Simulation summary

When ZnAuF₅ (P1̄, No. 2) is calculated with DFT (r2SCAN), the average vibrational frequency of the zinc atoms is 189 cm-1, the average vibrational frequency of the gold atoms is 146 cm-1 and the average vibrational frequency of the fluorine atoms is 305 cm-1.
We ran DFT (r2SCAN) on PtIn₆Ge₂O₉ (Fm3̄m, No. 225) and found that its average vibrational frequency of the platinum atoms is 137 cm-1, its average vibrational frequency of the indium atoms is 138 cm-1, its average vibrational frequency of the germanium atoms is 300 cm-1 and its average vibrational frequency of the oxygen atoms is 425 cm-1.
When Ag₂HgGeTeS₃ (Cm, No. 8) is calculated with r2SCAN+rVV10, the average vibrational frequency of the silver atoms is 72 cm-1, the average vibrational frequency of the mercury atoms is 54 cm-1, the average vibrational frequency of the germanium atoms is 195 cm-1, the average vibrational frequency of the tellurium atoms is 111 cm-1 and the average vibrational frequency of the sulfur atoms is 245 cm-1.
When BaP₁₅ (P1̄, No. 2) is calculated with r2SCAN+rVV10, the average vibrational frequency of the barium atoms is 79 cm-1 and the average vibrational frequency of the phosphorus atoms is 277 cm-1.
When Mg₆MnSe₈ (Fm3̄m, No. 225) is calculated with DFT (r2SCAN), the phonon band centre is 169 cm-1, the ΘD from the first moment of the phonon DOS is 323 K, the maximum phonon gap is 0 cm-1, the E_ZPE is 31.3 meV per atom and the constant-volume specific heat (Cv, 298 K) is 0.423 J g⁻¹ K⁻¹.
We ran DFT (r2SCAN) on hexagonal Gd2O2S (P-3m1) and found that its average vibrational frequency of the gadolinium atoms is 137 cm-1, its average vibrational frequency of the oxygen atoms is 398 cm-1 and its average vibrational frequency of the sulfur atoms is 236 cm-1.
We ran DFT (r2SCAN) on Bi2Al4O9 (Pbam) and found that its average vibrational frequency of the bismuth atoms is 116 cm-1, its average vibrational frequency of the aluminum atoms is 447 cm-1 and its average vibrational frequency of the oxygen atoms is 479 cm-1.
When Ge₃Sb₄O₁₂ (I4̄3d, No. 220) is calculated with DFT (r2SCAN), the average vibrational frequency of the germanium atoms is 298 cm-1, the average vibrational frequency of the antimony atoms is 162 cm-1 and the average vibrational frequency of the oxygen atoms is 432 cm-1.
When samarium hydroxide sulfate (P2₁/c, No. 14) is calculated with DFT (r2SCAN), the average vibrational frequency of the samarium atoms is 133 cm-1, the average vibrational frequency of the hydrogen atoms is 1685 cm-1, the average vibrational frequency of the sulfur atoms is 698 cm-1 and the average vibrational frequency of the oxygen atoms is 495 cm-1.
When C₁₀H₈MnN₆O₄S₂ (P1̄, No. 2) is calculated with r2SCAN+rVV10, the average vibrational frequency of the manganese atoms is 193 cm-1, the average vibrational frequency of the carbon atoms is 839 cm-1, the average vibrational frequency of the oxygen atoms is 457 cm-1, the average vibrational frequency of the nitrogen atoms is 749 cm-1, the average vibrational frequency of the hydrogen atoms is 1665 cm-1 and the average vibrational frequency of the sulfur atoms is 218 cm-1.
When BaHfSe₃ (P1̄, No. 2) is calculated with r2SCAN+rVV10, the average vibrational frequency of the barium atoms is 61 cm-1, the average vibrational frequency of the hafnium atoms is 103 cm-1 and the average vibrational frequency of the selenium atoms is 134 cm-1.
When HgIr₂S₄ (Fd3̄m, No. 227) is calculated with DFT (r2SCAN), the average vibrational frequency of the mercury atoms is 66 cm-1, the average vibrational frequency of the iridium atoms is 156 cm-1 and the average vibrational frequency of the sulfur atoms is 326 cm-1.